SrCuAuSi<sub>2</sub> (space group I-4m2, #119) by DFT-r2SCAN → volume of the conventional unit cell 185.6 Å³, number of atoms in the cell 10
CrNi<sub>3</sub> (space group Pmmm, #47) by PET-OMat-S (machine-learned potential) → volume of the conventional unit cell 43.41 Å³, number of formula units Z 1
Ta2WSi6 (space group C222) by DFT-r2SCAN → volume of the conventional unit cell (Z = 2) 253.2 Å³, volume per atom 14.07 Å³
Sc<sub>3</sub>C<sub>2</sub>F (space group Immm, #71) by DFT-r2SCAN → volume of the conventional unit cell 153.8 Å³, number of atoms in the cell 12, volume per atom 12.82 Å³